{"compound": "MnMo2O7", "space_group": "R-3", "method": "r2SCAN+U", "unit cell volume (hexagonal axes) [Å³]": 589.5, "number of atoms in the cell": 30, "volume per atom [Å³]": 19.65}
{"compound": "simple cubic elemental antimony", "method": "RPBE", "unit cell volume (1 atom) [Å³]": 30.80}
{"compound": "ThYN2", "space_group": "P4/mmm", "method": "r2SCAN", "cell volume [Å³]": 64.44, "number of atoms in the cell": 4, "volume per atom [Å³]": 16.11}
{"compound": "silicon(IV) oxide", "space_group": "Ima2", "method": "PBE+D2", "volume of the unit cell [Å³]": 427.5, "number of formula units Z": 8, "volume per atom [Å³]": 17.81}
{"compound": "NdPt3Si2", "space_group": "Imma", "method": "r2SCAN", "conventional cell volume [Å³]": 415.4, "number of formula units Z": 4}
{"compound": "MoMgPb2O6", "space_group": "I4/m", "method": "CHGNet 0.3.0 (machine-learned potential)", "cell volume V (Z = 2) [Å³]": 263.0}
{"compound": "Ba2AuCuAs2", "space_group": "P-6m2", "method": "PBEsol", "volume of the unit cell [Å³]": 154.8, "number of formula units Z": 1}
{"compound": "iron thiosilicate", "space_group": "Fd-3m", "method": "r2SCAN", "volume of the unit cell (Z = 8) [Å³]": 976.1}